Formula  Space group  Method  Result
monoclinic Ba₂PtSb₂  C2/m  r2SCAN+rVV10  mean Bader basin volume (Ba) 28.9 Å³; mean Bader basin volume (Pt) 30.6 Å³; mean Bader basin volume (Sb) 39.0 Å³
Rb2PdC2  P-3m1  r2SCAN+SOC  undoped conductivity over relaxation time (a, 900 K) 0.00035 ×10¹⁸ per Ω m s; undoped conductivity over relaxation time (c, 900 K) 0.0028 ×10¹⁸ per Ω m s